Calculated properties

phonons alone in r2SCAN, at 300 K gives PdGa2 (Fm-3m) a mean free path of electrons at 300 K in r2SCAN of 6.3 nm.